Calculated properties

revTPSS run on K4Ge(P2S6)2 (space group C2/c) finished: cell volume V (Z = 4) = 2344 Å³, volume per atom = 27.91 Å³
PBEsol run on In3AlP3As (space group Amm2) finished: cell volume V = 789.1 Å³, number of atoms in the cell = 32
r2SCAN run on LaCuAl4Ge2 (space group R-3m) finished: cell volume V (hexagonal axes, Z = 3) = 475.2 Å³
SevenNet-l3i5 (machine-learned potential) run on CdGeAs2 (space group Amm2) finished: cell volume V (Z = 8) = 863.5 Å³